Calculated properties

At the r²SCAN level, Zr3Nb2Ga3 (space group No. 193) shows an occupation n_4d per Zr atom of 3.0, an occupied Zr 4d band centre relative to E_F of -1.36 eV, an occupation n_4d per Nb atom of 4.2, an occupied Nb 4d band centre relative to E_F of -1.67 eV, an occupation n_4s per Ga atom of 1.1 and an occupied Ga 4s band centre relative to E_F of -6.45 eV.
At the r2SCAN+U level, FeTaO4 (space group No. 33) shows an occupation n_3d per Fe atom of 5.6, a band center ε_3d − E_VBM of occupied Fe states of -5.55 eV, an occupation n_5d per Ta atom of 2.3, a band center ε_5d − E_VBM of occupied Ta states of -4.12 eV, an occupation n_2p per O atom of 5.0 and a band center ε_2p − E_VBM of occupied O states of -2.75 eV.
According to r²SCAN, ZrTi2O (space group No. 65) has an occupation n_4d per Zr atom of 3.0, an occupied Zr 4d band centre relative to E_F of -1.72 eV, an occupation n_3d per Ti atom of 2.8, an occupied Ti 3d band centre relative to E_F of -1.56 eV, an occupation n_2p per O atom of 4.9 and an occupied O 2p band centre relative to E_F of -7.29 eV.
At the r²SCAN level, KAl2O2(PO4) (space group No. 15) shows an occupation n_2p per O atom of 5.2 and a band center ε_2p − E_VBM of occupied O states of -2.93 eV.
According to r2SCAN+rVV10, C6H12N4OS (space group No. 2) has an occupation n_2p per C atom of 2.7, a band center ε_2p − E_VBM of occupied C states of -5.35 eV, an occupation n_1s per H atom of 0.6, a band center ε_1s − E_VBM of occupied H states of -5.63 eV, an occupation n_2p per O atom of 4.5 and a band center ε_2p − E_VBM of occupied O states of -4.87 eV.
According to r²SCAN, Pr3CoGe2 (space group No. 62) has an occupation n_5d per Pr atom of 2.2, an occupied Pr 5d band centre relative to E_F of -1.84 eV, an occupation n_3d per Co atom of 7.8, an occupied Co 3d band centre relative to E_F of -2.02 eV, an occupation n_4s per Ge atom of 1.4 and an occupied Ge 4s band centre relative to E_F of -8.25 eV.
According to r²SCAN, Pd6Ge2Sb (space group No. 189) has an occupation n_4d per Pd atom of 9.3, an occupied Pd 4d band centre relative to E_F of -3.43 eV, an occupation n_4s per Ge atom of 1.5, an occupied Ge 4s band centre relative to E_F of -9.24 eV, an occupation n_4p per Ge atom of 2.7 and an occupied Ge 4p band centre relative to E_F of -4.21 eV.
According to r²SCAN, In2TeO6 (space group No. 150) has an occupation n_5s per In atom of 0.5, a band center ε_5s − E_VBM of occupied In states of -4.94 eV, an occupation n_5p per In atom of 0.7, a band center ε_5p − E_VBM of occupied In states of -3.18 eV, an occupation n_5s per Te atom of 0.7 and a band center ε_5s − E_VBM of occupied Te states of -9.02 eV.
At the r2SCAN+rVV10 level, C4H8F2O6Pb2S2 (space group No. 15) shows an occupation n_6s per Pb atom of 1.9, a band center ε_6s − E_VBM of occupied Pb states of -4.59 eV, an occupation n_6p per Pb atom of 0.8, a band center ε_6p − E_VBM of occupied Pb states of -3.91 eV, an occupation n_1s per H atom of 0.7 and a band center ε_1s − E_VBM of occupied H states of -4.83 eV.
At the r²SCAN level, AgAu4Sn (space group No. 12) shows an occupation n_5p per Sn atom of 2.9 and an occupied Sn 5p band centre relative to E_F of -4.19 eV.
According to r2SCAN+rVV10, Ba3SnO (space group No. 74) has an occupation n_5p per Ba atom of 5.9, an occupied Ba 5p band centre relative to E_F of -14.14 eV, an occupation n_5s per Sn atom of 1.7, an occupied Sn 5s band centre relative to E_F of -6.46 eV, an occupation n_5p per Sn atom of 4.3 and an occupied Sn 5p band centre relative to E_F of -1.12 eV.
According to r2SCAN+rVV10, NaTaCl6 (space group No. 14) has an occupation n_5d per Ta atom of 3.2, an occupation n_3p per Cl atom of 5.4 and a band center ε_3p − E_VBM of occupied Cl states of -1.54 eV.
According to r2SCAN+rVV10, K2TcBr5Cl (space group No. 107) has an occupation n_3p per Cl atom of 5.5 and a band center ε_3p − E_VBM of occupied Cl states of -2.23 eV.
At the r2SCAN+rVV10 level, Cs2AgNbSe4 (space group No. 70) shows an occupation n_5p per Cs atom of 6.0, a band center ε_5p − E_VBM of occupied Cs states of -7.94 eV, an occupation n_4d per Ag atom of 9.8, a band center ε_4d − E_VBM of occupied Ag states of -3.56 eV, an occupation n_4d per Nb atom of 4.0 and an occupation n_4p per Se atom of 4.7.
According to r²SCAN, IrPdSn4 (space group No. 123) has an occupation n_5d per Ir atom of 8.2, an occupied Ir 5d band centre relative to E_F of -2.98 eV, an occupation n_4d per Pd atom of 9.3, an occupied Pd 4d band centre relative to E_F of -3.94 eV, an occupation n_5s per Sn atom of 1.4 and an occupied Sn 5s band centre relative to E_F of -7.75 eV.
At the r²SCAN level, Ba5AuN (space group No. 15) shows an occupation n_5p per Ba atom of 6.0, an occupied Ba 5p band centre relative to E_F of -14.36 eV, an occupation n_5d per Au atom of 9.9, an occupied Au 5d band centre relative to E_F of -4.76 eV, an occupation n_2p per N atom of 4.7 and an occupied N 2p band centre relative to E_F of -2.02 eV.
According to r²SCAN, Chevrel-phase SmMo6Se8 has an occupation n_5d per Sm atom of 1.8, an occupation n_4d per Mo atom of 5.2, an occupied Mo 4d band centre relative to E_F of -2.46 eV, an occupation n_4p per Se atom of 4.4 and an occupied Se 4p band centre relative to E_F of -3.56 eV.
According to r²SCAN, Ca3LaCo8P8 (space group No. 123) has an occupation n_5d per La atom of 2.2, an occupied La 5d band centre relative to E_F of -3.04 eV, an occupation n_4f per La atom of 0.2, an occupied La 4f band centre relative to E_F of -1.89 eV, an occupation n_3d per Co atom of 8.0 and an occupied Co 3d band centre relative to E_F of -2.25 eV.
At the r2SCAN+U level, Li2BiPuO6 (space group No. 148) shows an occupation n_5f per Pu atom of 4.7, a band center ε_5f − E_VBM of occupied Pu states of -2.33 eV, an occupation n_2p per O atom of 4.7 and a band center ε_2p − E_VBM of occupied O states of -2.57 eV.
At the r²SCAN level, LiIO2F2 (space group No. 63) shows an occupation n_5p per I atom of 2.1, a band center ε_5p − E_VBM of occupied I states of -4.90 eV, an occupation n_2p per O atom of 5.0, a band center ε_2p − E_VBM of occupied O states of -1.81 eV, an occupation n_2p per F atom of 5.6 and a band center ε_2p − E_VBM of occupied F states of -3.16 eV.
According to r²SCAN, LiPdF6 (space group No. 148) has an occupation n_4d per Pd atom of 7.3, an occupied Pd 4d band centre relative to E_F of -4.29 eV, an occupation n_2p per F atom of 5.5 and an occupied F 2p band centre relative to E_F of -2.39 eV.
According to r²SCAN, Sr2Au4In3Bi (space group No. 115) has an occupation n_5d per Au atom of 9.7, an occupied Au 5d band centre relative to E_F of -4.75 eV, an occupation n_5s per In atom of 1.5, an occupied In 5s band centre relative to E_F of -5.55 eV, an occupation n_5p per In atom of 2.5 and an occupied In 5p band centre relative to E_F of -2.76 eV.
At the r²SCAN level, V2MoZn (space group No. 123) shows an occupation n_3d per V atom of 4.0, an occupied V 3d band centre relative to E_F of -1.74 eV, an occupation n_4d per Mo atom of 5.5, an occupied Mo 4d band centre relative to E_F of -2.46 eV, an occupation n_3d per Zn atom of 9.9 and an occupied Zn 3d band centre relative to E_F of -7.23 eV.
At the r2SCAN+rVV10 level, LiAcSnSe3 (space group P21/m) shows an occupation n_4p per Se atom of 4.7 and a band center ε_4p − E_VBM of occupied Se states of -2.32 eV.
At the r²SCAN level, Ba2RhO4 (space group No. 139) shows an occupation n_5p per Ba atom of 5.9, an occupied Ba 5p band centre relative to E_F of -11.44 eV, an occupation n_4d per Rh atom of 7.0, an occupied Rh 4d band centre relative to E_F of -3.55 eV, an occupation n_2p per O atom of 5.1 and an occupied O 2p band centre relative to E_F of -2.86 eV.
At the r2SCAN+rVV10 level, Ca5PoSe4 (space group No. 87) shows an occupation n_6p per Po atom of 5.4, a band center ε_6p − E_VBM of occupied Po states of -1.25 eV, an occupation n_4p per Se atom of 5.4 and a band center ε_4p − E_VBM of occupied Se states of -1.80 eV.
According to r²SCAN, Zr4IrCu3 (space group No. 166) has an occupation n_4d per Zr atom of 3.2, an occupied Zr 4d band centre relative to E_F of -2.29 eV, an occupation n_5d per Ir atom of 7.9, an occupied Ir 5d band centre relative to E_F of -3.53 eV, an occupation n_3d per Cu atom of 9.7 and an occupied Cu 3d band centre relative to E_F of -3.30 eV.
According to r²SCAN, AgNbO3 (space group R-3) has an occupation n_4d per Ag atom of 9.9, a band center ε_4d − E_VBM of occupied Ag states of -1.31 eV, an occupation n_4d per Nb atom of 2.5, a band center ε_4d − E_VBM of occupied Nb states of -4.50 eV, an occupation n_2p per O atom of 4.9 and a band center ε_2p − E_VBM of occupied O states of -3.33 eV.
At the r²SCAN level, NbNi6Te2 (space group No. 107) shows an occupation n_5p per Te atom of 4.3 and an occupied Te 5p band centre relative to E_F of -4.62 eV.
According to r²SCAN, Mn2Rh4GaAl (space group P4/mmm) has an occupation n_3d per Mn atom of 5.5, an occupied Mn 3d band centre relative to E_F of -2.92 eV, an occupation n_4d per Rh atom of 8.5, an occupied Rh 4d band centre relative to E_F of -2.77 eV, an occupation n_4s per Ga atom of 1.2 and an occupied Ga 4s band centre relative to E_F of -7.32 eV.
At the r2SCAN+rVV10 level, C14H15IO4S (space group No. 2) shows an occupation n_3p per S atom of 2.8, a band center ε_3p − E_VBM of occupied S states of -4.96 eV, an occupation n_5p per I atom of 5.0 and a band center ε_5p − E_VBM of occupied I states of -1.58 eV.
According to r²SCAN, Rh5AgGa4 (space group No. 123) has an occupation n_4d per Rh atom of 8.4, an occupied Rh 4d band centre relative to E_F of -2.66 eV, an occupation n_4d per Ag atom of 9.8, an occupied Ag 4d band centre relative to E_F of -4.25 eV, an occupation n_4s per Ga atom of 1.0 and an occupied Ga 4s band centre relative to E_F of -7.89 eV.